First-principles data

trigonal Mo2Ti4CN in No. 164 by PET-MAD-S 1.6 (machine-learned potential) => cell volume 106.3 Å³, number of atoms in the cell 8
orthorhombic MoWN2 in No. 25 by GGA-PBEsol => cell volume (4 atoms) 40.07 Å³
trigonal ThK2I6 in No. 162 by r2SCAN+rVV10 => cell volume 431.2 Å³, number of formula units Z 1
In4Sb3P in P-43m by optB88-vdW => cell volume 272.0 Å³, number of formula units Z 1